Calculated properties

Task: estimate the DFT-r2SCAN result for tetragonal InY6La [P4/mmm].
Answer: minimum Y–In interatomic distance 3.48 Å, nearest-neighbour Y–Y distance 3.48 Å and minimum La–Y interatomic distance 3.57 Å

Task: estimate the DFT-r2SCAN result for a rhombohedral Nb2HfUC4(01-18) slab [R3m].
Answer: γ_surf 1.53 J m⁻²

Q: What does DFT-r2SCAN give for tetragonal Rh2YbSi2 [I4/mmm] (remark: metallic, and in good metals electrons carry most of the heat)?
A: The bulk/shear modulus ratio is 1.64, the v_l is 5.48 km/s, the shear wave velocity is 3.18 km/s, the average sound speed v_avg is 3.53 km/s, the Debye temperature θ_D is 415 K and the κ_L,min is 1.0 W m⁻¹ K⁻¹.

Q: What does DFT (LDA) give for a neutral Ba vacancy in BaAgGa3 [I4mm] (25-atom cell)?
A: The DOS within ~0.4 eV of E_F is 0.448 states/eV per atom.

Q: What does r²SCAN+rVV10 give for BaTeSe3 [P21/m]?
A: The EFG V_zz (Ba) is -3.62 ×10²¹ V/m², the asymmetry parameter η of the Ba EFG tensor is 0.82, the Ba quadrupolar coupling constant C_Q (absolute value) is 20.7 MHz, the highest-frequency Ba NQR line is 11.4 MHz, the EFG V_zz (Te) is -30.6 ×10²¹ V/m² and the asymmetry parameter η of the Te EFG tensor is 0.03.

Task: estimate the PET-OMat-S (machine-learned potential) result for orthorhombic ZrSi2 [Cmcm] (-3% biaxial strain in the (001) plane, other dimensions held).
Answer: minimum optical phonon frequency ω_min at the Γ point (imaginary modes negative) 166.4 cm^-1

Q: What does WC give for tetragonal Zr3Te [P4/mmm]?
A: The DOS within ~0.2 eV of E_F is 1.381 states/eV per atom.

Task: estimate the DFT-r2SCAN result for rutile MoO2 [P42/mnm].
Answer: MFA critical temperature T_c 836 K, θ_CW 836 K and magnon band width 410 meV

Task: estimate the DFT-r2SCAN result for RhGa2Al6 [P-62m].
Answer: EFG V_zz (Rh) 8.44 ×10²¹ V/m², asymmetry parameter η of the Rh EFG tensor 0.00, EFG V_zz (Ga) 6.87 ×10²¹ V/m², asymmetry parameter η of the Ga EFG tensor 0.00, Ga quadrupolar coupling constant C_Q (absolute value) 28.4 MHz and highest-frequency Ga NQR line 14.2 MHz

Q: What does PET-OMAD-S (machine-learned potential) give for orthorhombic In3Hf2Mg [Cmmm]?
A: The arithmetic mean of the Voigt and Reuss shear moduli is 45.64 GPa, the E_VRH is 115.9 GPa, the Poisson's ratio ν_H in the Hill approximation is 0.270, the speed of sound (longitudinal, polycrystalline) is 3.882 km/s, the S-wave velocity of the polycrystalline material is 2.180 km/s and the Debye characteristic temperature from elastic data is 262.1 K.

Task: estimate the r²SCAN+rVV10 result for rhombohedral HgMgO2 [R-3m].
Answer: density 8.12 g/cc, formation energy with respect to competing phases 1 meV/atom and cohesion energy 3.80 eV per atom

Task: estimate the r²SCAN+U result for BaFe2O(BO3)2 [R32].
Answer: formation energy relative to the convex hull 61 meV/atom and density 3.26 g/cc